We ran r2SCAN on tetragonal CsN3 [I4/mcm] and found that its maximum phonon wavenumber is 2143 1/cm, its maximum longitudinal phonon frequency at the Gamma point is 2143 1/cm, its phonon band center is 460 1/cm, its equivalent Debye temperature for the first phonon frequency moment is 882 K, its largest gap in the phonon spectrum is 731 1/cm and its vibrational zero-point energy is 85.5 meV per atom.
We ran PET-OMAD-S (machine-learned potential) on trigonal BaSrCd2Zn2 [P-3m1] and found that its frequency of the lowest Γ-point optical mode (negative values denote imaginary frequencies) is 56.34 1/cm.
We ran r2SCAN on Co2MnSe4 [Fd-3m] and found that its maximum sphere-projected spin moment is 4.03 Bohr magnetons.
We ran r²SCAN with spin–orbit coupling on Fe5Pt [Cmmm] and found that its hardness parameter κ is 0.53, its theoretical (BH)_max is 1026 kJ/m³ and its spin magnetization μ₀M is 2.27 T.